DFT results

When Cu7Pb in Fm-3m is calculated with r²SCAN, the unit-cell volume is 425.7 Å³ and the number of atoms in the cell is 32.

When As2Ba2Ca2O in I4/mmm is calculated with SCAN, the volume of the conventional unit cell is 377.1 Å³ and the number of atoms in the cell is 14.

When F6SnSr in R-3 is calculated with r²SCAN+rVV10, the volume of the unit cell (hexagonal axes, Z = 3) is 387.6 Å³.

When Al2Ga3N3P2 in Cm is calculated with SevenNet-l3i5 (machine-learned potential), the cell volume (20 atoms) is 284.2 Å³.